| compound | space group | method | result |
|---|---|---|---|
| Li2ZnGeS4 | Pmn21, no. 31 | PBEsol | volume of the conventional unit cell 312.7 Å³; number of formula units Z 2; volume per atom 19.54 Å³ |
| LaNi2PO | Cmcm, no. 63 | LDA | volume of the conventional unit cell (Z = 4) 262.0 Å³ |
| Ir2Cu5 | R-3m, no. 166 | optPBE-vdW | unit cell volume (hexagonal axes, Z = 3) 277.0 Å³ |
| TaAgNi2 | I4/mmm, no. 139 | r2SCAN | unit cell volume 109.1 Å³; number of formula units Z 2 |
| ordered HgS0.25Se0.75 | P-4m2, no. 115 | Stillinger-Weber (force field) | cell volume (8 atoms) 218.8 Å³ |
| YGaAl2N4 | Pm, no. 6 | MACE-MPA-0 (machine-learned potential) | unit cell volume (8 atoms) 101.5 Å³; volume per atom 12.68 Å³ |
| pyrite-type CdSe2 | Pa-3, no. 205 | WC | cell volume (Z = 4) 291.0 Å³; volume per atom 24.25 Å³ |
| Zn6S5O | Pm, no. 6 | AM05 | unit cell volume 214.2 Å³; number of formula units Z 1 |